Calculated properties

When MgCs2I2Cl2 (I4/mmm) (-2.25% strain applied along the [100] axis) is calculated with PBEsol, the calculated energy gap is 3.38 eV.

We ran r²SCAN+D3(BJ) on β-acetonitrile (C2H3N) (Cmc21) (at 2 GPa) and found that its directionally averaged hole effective mass (harmonic mean) is 1.478 m₀.

When NpCd2PbO6 (R3) is calculated with r²SCAN+U, the absolute value of the spin moment μ_S at the Np site (SOC included) is 1.03 Bohr magnetons.

We ran r2SCAN on AgSrSeF (P4/nmm) and found that its wavenumber of the most intense infrared band is 224 cm⁻¹, its absolute infrared intensity of the most intense band is 311 km/mol, its total infrared intensity is 957 km/mol and its frequency of the highest polar LO mode is 365 cm⁻¹.